Computed values

Calculations on RhIn6Bi2 (P-62m) with r²SCAN+rVV10 yield a volume of the conventional unit cell (9 atoms) of 229.6 Å³.